Calculations on electrons in Mg2CdO3 in Cc with r2SCAN+SOC yield a peak relaxation-time-normalized power factor at 300 K of 2.3 ×10¹⁰ W/(m K² s), a peak relaxation-time-normalized power factor at 600 K of 6.4 ×10¹⁰ W/(m K² s) and a peak relaxation-time-normalized power factor at 900 K of 12 ×10¹⁰ W/(m K² s).
With r2SCAN+SOC, we obtain for electrons in SmCdGa in P-62m (remark: The undoped crystal's own electrons and holes change the coefficient by 10 μV/K or more up to 10²¹ per cm³ at 300 K, up to 10²¹ at 600 K and up to 10²¹ at 900 K, and the second set's often at heavier doping and lower temperature too. Those values hang on the overlap, and on giving electrons and holes the same relaxation time. r2SCAN can close a real gap. In the DFT code and without spin-orbit coupling, HSE06 gives these bands no gap) a peak relaxation-time-normalized power factor at 300 K of 1.8 ×10¹⁰ W/(m K² s), a peak relaxation-time-normalized power factor at 600 K of 7.5 ×10¹⁰ W/(m K² s) and a peak relaxation-time-normalized power factor at 900 K of 13 ×10¹⁰ W/(m K² s).
Calculations on electrons in MgHgTe2 in I-42d with HSE06+SOC yield a max. power factor/τ (Seebeck magnitude ≥ 100 μV/K, T = 900 K) of 6.6 ×10¹⁰ W/(m K² s).
With HSE06+SOC, we obtain for electrons in AgScCr2O8·2H2O in P-1 a peak relaxation-time-normalized power factor at 300 K of 13 ×10¹⁰ W/(m K² s), a peak relaxation-time-normalized power factor at 600 K of 16 ×10¹⁰ W/(m K² s) and a peak relaxation-time-normalized power factor at 900 K of 17 ×10¹⁰ W/(m K² s).
With HSE06+SOC, we obtain for electrons in the conduction band of monoclinic Sn₃TeSeS in P2₁/m a peak relaxation-time-normalized power factor at 300 K of 4.1 ×10¹⁰ W/(m K² s), a peak relaxation-time-normalized power factor at 600 K of 15 ×10¹⁰ W/(m K² s) and a peak relaxation-time-normalized power factor at 900 K of 29 ×10¹⁰ W/(m K² s).
With r2SCAN+SOC, we obtain for electrons in CaCu2S2 in P-3m1 a max. power factor/τ (Seebeck magnitude ≥ 100 μV/K, T = 300 K) of 1.9 ×10¹⁰ W/(m K² s).
Calculations on holes in CuAlSnSe4 in I-4 with r2SCAN+SOC (remark: The undoped crystal's own electrons and holes change the coefficient by 10 μV/K or more up to 10¹⁸ per cm³ at 900 K, and the second set's often at heavier doping and lower temperature too. Those values hang on the gap, and on giving electrons and holes the same relaxation time. r2SCAN usually makes a gap too narrow. HSE06 gives these bands a gap of 1.52 eV) yield a peak relaxation-time-normalized power factor at 300 K of 16 ×10¹⁰ W/(m K² s), a peak relaxation-time-normalized power factor at 600 K of 42 ×10¹⁰ W/(m K² s) and a peak relaxation-time-normalized power factor at 900 K of 56 ×10¹⁰ W/(m K² s).
With HSE06+SOC, we obtain for electrons in the conduction band of rhombohedral LuLaO₃ in R3̄ a max. power factor/τ (Seebeck magnitude ≥ 100 μV/K, T = 300 K) of 3.0 ×10¹⁰ W/(m K² s) and a max. power factor/τ (Seebeck magnitude ≥ 100 μV/K, T = 600 K) of 15 ×10¹⁰ W/(m K² s).
Calculations on holes in tetragonal CdSiP₂ in I4̄2d with HSE06+SOC yield a max. power factor/τ (Seebeck magnitude ≥ 100 μV/K, T = 300 K) of 28 ×10¹⁰ W/(m K² s).
Calculations on holes in tetragonal In₂CuAgSe₄ in I4̄2m with r2SCAN+SOC (remark: The undoped crystal's own electrons and holes change the coefficient by 10 μV/K or more up to 10¹⁹ per cm³ at 300 K, up to 10²⁰ at 600 K and up to 10²⁰ at 900 K, and the second set's often at heavier doping and lower temperature too. Those values, of which some even have their sign reversed, hang on the gap, and on giving electrons and holes the same relaxation time. r2SCAN usually makes a gap too narrow. HSE06 gives these bands a gap of 0.59 eV) yield a peak relaxation-time-normalized power factor at 300 K of 12 ×10¹⁰ W/(m K² s), a peak relaxation-time-normalized power factor at 600 K of 37 ×10¹⁰ W/(m K² s) and a peak relaxation-time-normalized power factor at 900 K of 59 ×10¹⁰ W/(m K² s).
With HSE06+SOC, we obtain for electrons in the conduction band of triclinic CaP₃ in P1̄ a peak relaxation-time-normalized power factor at 300 K of 1.8 ×10¹⁰ W/(m K² s), a peak relaxation-time-normalized power factor at 600 K of 5.2 ×10¹⁰ W/(m K² s) and a peak relaxation-time-normalized power factor at 900 K of 13 ×10¹⁰ W/(m K² s).
With r2SCAN+SOC, we obtain for electrons in the conduction band of brenkite (Ca₂CO₃F₂) a peak relaxation-time-normalized power factor at 300 K of 13 ×10¹⁰ W/(m K² s), a peak relaxation-time-normalized power factor at 600 K of 24 ×10¹⁰ W/(m K² s) and a peak relaxation-time-normalized power factor at 900 K of 28 ×10¹⁰ W/(m K² s).
Calculations on electrons in the conduction band of orthorhombic Ga₂Ca₅Sb₆ in Pbam with r2SCAN+SOC (remark: The undoped crystal's own electrons and holes change the coefficient by 10 μV/K or more up to 10¹⁹ per cm³ at 300 K, up to 10²⁰ at 600 K and up to 10²⁰ at 900 K, and the second set's often at heavier doping and lower temperature too. Those values hang on the gap, and on giving electrons and holes the same relaxation time. r2SCAN usually makes a gap too narrow. HSE06 gives these bands a gap of 0.30 eV) yield a max. power factor/τ (Seebeck magnitude ≥ 100 μV/K, T = 900 K) of 13 ×10¹⁰ W/(m K² s).
With HSE06+SOC, we obtain for holes in tetragonal Ga₃CuP₂Se₂ in P4̄m2 a peak relaxation-time-normalized power factor at 300 K of 12 ×10¹⁰ W/(m K² s), a peak relaxation-time-normalized power factor at 600 K of 33 ×10¹⁰ W/(m K² s) and a peak relaxation-time-normalized power factor at 900 K of 53 ×10¹⁰ W/(m K² s).
Calculations on holes in beta-SrNH with HSE06+SOC yield a max. power factor/τ (Seebeck magnitude ≥ 100 μV/K, T = 300 K) of 11 ×10¹⁰ W/(m K² s).
Calculations on electrons in the conduction band of tetragonal GaAg₂BSe₄ in I4̄ with r2SCAN+SOC yield a max. power factor/τ (Seebeck magnitude ≥ 100 μV/K, T = 900 K) of 6.9 ×10¹⁰ W/(m K² s).
Calculations on electrons in the conduction band of rhombohedral HoAl₃B₄O₁₂ in R32 with r2SCAN+SOC yield a peak relaxation-time-normalized power factor at 300 K of 13 ×10¹⁰ W/(m K² s), a peak relaxation-time-normalized power factor at 600 K of 17 ×10¹⁰ W/(m K² s) and a peak relaxation-time-normalized power factor at 900 K of 16 ×10¹⁰ W/(m K² s).
With r2SCAN+SOC, we obtain for holes in tetragonal SnGaAgTe₄ in I4̄ (remark: The undoped crystal's own electrons and holes change the coefficient by 10 μV/K or more up to 10¹⁹ per cm³ at 900 K, and the second set's often at heavier doping and lower temperature too. Those values hang on the gap, and on giving electrons and holes the same relaxation time. r2SCAN usually makes a gap too narrow. HSE06 gives these bands a gap of 0.96 eV) a peak relaxation-time-normalized power factor at 300 K of 6.2 ×10¹⁰ W/(m K² s), a peak relaxation-time-normalized power factor at 600 K of 21 ×10¹⁰ W/(m K² s) and a peak relaxation-time-normalized power factor at 900 K of 35 ×10¹⁰ W/(m K² s).
Calculations on electrons in the conduction band of CuAu-ordered AlCuSe₂ with r2SCAN+SOC yield a max. power factor/τ (Seebeck magnitude ≥ 100 μV/K, T = 300 K) of 1.9 ×10¹⁰ W/(m K² s) and a max. power factor/τ (Seebeck magnitude ≥ 100 μV/K, T = 600 K) of 5.4 ×10¹⁰ W/(m K² s).
Calculations on holes in InSb with HSE06+SOC yield a peak relaxation-time-normalized power factor at 300 K of 4.0 ×10¹⁰ W/(m K² s), a peak relaxation-time-normalized power factor at 600 K of 13 ×10¹⁰ W/(m K² s) and a peak relaxation-time-normalized power factor at 900 K of 29 ×10¹⁰ W/(m K² s).
Calculations on holes in Hg3BeTe4 in P-43m with HSE06+SOC yield a max. power factor/τ (Seebeck magnitude ≥ 100 μV/K, T = 900 K) of 34 ×10¹⁰ W/(m K² s).
With HSE06+SOC, we obtain for electrons in the conduction band of orthorhombic KNOF₂ in Pnma (remark: The electrons are so heavy that they may hop rather than move in bands, which the calculation assumes) a peak relaxation-time-normalized power factor at 300 K of 10 ×10¹⁰ W/(m K² s), a peak relaxation-time-normalized power factor at 600 K of 12 ×10¹⁰ W/(m K² s) and a peak relaxation-time-normalized power factor at 900 K of 12 ×10¹⁰ W/(m K² s).
With r2SCAN+SOC, we obtain for holes in KIn3Cr2O8(OH)6 in R-3m a peak relaxation-time-normalized power factor at 300 K of 8.2 ×10¹⁰ W/(m K² s), a peak relaxation-time-normalized power factor at 600 K of 12 ×10¹⁰ W/(m K² s) and a peak relaxation-time-normalized power factor at 900 K of 14 ×10¹⁰ W/(m K² s).
With r2SCAN+SOC, we obtain for holes in rhombohedral ScAgSeS in R3m a max. power factor/τ (Seebeck magnitude ≥ 100 μV/K, T = 300 K) of 2.8 ×10¹⁰ W/(m K² s) and a max. power factor/τ (Seebeck magnitude ≥ 100 μV/K, T = 600 K) of 18 ×10¹⁰ W/(m K² s).
Calculations on holes in rhombohedral CaSr₈P₆ in R3̄ with HSE06+SOC yield a peak relaxation-time-normalized power factor at 300 K of 5.1 ×10¹⁰ W/(m K² s), a peak relaxation-time-normalized power factor at 600 K of 12 ×10¹⁰ W/(m K² s) and a peak relaxation-time-normalized power factor at 900 K of 20 ×10¹⁰ W/(m K² s).
Calculations on holes in tetragonal Al₂SiTe in I4̄2d with HSE06+SOC yield a max. power factor/τ (Seebeck magnitude ≥ 100 μV/K, T = 300 K) of 9.5 ×10¹⁰ W/(m K² s) and a max. power factor/τ (Seebeck magnitude ≥ 100 μV/K, T = 600 K) of 36 ×10¹⁰ W/(m K² s).
Calculations on holes in monoclinic Ba₄Te₂SeS in P2/m with HSE06+SOC yield a max. power factor/τ (Seebeck magnitude ≥ 100 μV/K, T = 300 K) of 3.2 ×10¹⁰ W/(m K² s) and a max. power factor/τ (Seebeck magnitude ≥ 100 μV/K, T = 600 K) of 15 ×10¹⁰ W/(m K² s).
Calculations on electrons in the conduction band of orthorhombic Ga₂S₃ in Imm2 with HSE06+SOC yield a peak relaxation-time-normalized power factor at 300 K of 7.1 ×10¹⁰ W/(m K² s), a peak relaxation-time-normalized power factor at 600 K of 23 ×10¹⁰ W/(m K² s) and a peak relaxation-time-normalized power factor at 900 K of 43 ×10¹⁰ W/(m K² s).
Calculations on holes in BaGaAlO4 in C2 with r2SCAN+SOC yield a peak relaxation-time-normalized power factor at 300 K of 8.7 ×10¹⁰ W/(m K² s), a peak relaxation-time-normalized power factor at 600 K of 12 ×10¹⁰ W/(m K² s) and a peak relaxation-time-normalized power factor at 900 K of 12 ×10¹⁰ W/(m K² s).
With HSE06+SOC, we obtain for holes in Al2Si2O5(OH)4 in P1 (remark: The holes are so heavy that they may hop rather than move in bands, which the calculation assumes) a peak relaxation-time-normalized power factor at 300 K of 16 ×10¹⁰ W/(m K² s), a peak relaxation-time-normalized power factor at 600 K of 15 ×10¹⁰ W/(m K² s) and a peak relaxation-time-normalized power factor at 900 K of 14 ×10¹⁰ W/(m K² s).
With HSE06+SOC, we obtain for electrons in the conduction band of monoclinic Bi₂Ba₄O in P2₁/m a max. power factor/τ (Seebeck magnitude ≥ 100 μV/K, T = 300 K) of 1.5 ×10¹⁰ W/(m K² s) and a max. power factor/τ (Seebeck magnitude ≥ 100 μV/K, T = 600 K) of 7.6 ×10¹⁰ W/(m K² s).
Calculations on electrons in the conduction band of orthorhombic Au₂SrGeSe₄ in I222 with r2SCAN+SOC (remark: The undoped crystal's own electrons and holes change the coefficient by 10 μV/K or more up to 10¹⁸ per cm³ at 900 K, and the second set's often at heavier doping and lower temperature too. Those values hang on the gap, and on giving electrons and holes the same relaxation time. r2SCAN usually makes a gap too narrow. HSE06 gives these bands a gap of 1.11 eV) yield a peak relaxation-time-normalized power factor at 300 K of 8.3 ×10¹⁰ W/(m K² s), a peak relaxation-time-normalized power factor at 600 K of 19 ×10¹⁰ W/(m K² s) and a peak relaxation-time-normalized power factor at 900 K of 29 ×10¹⁰ W/(m K² s).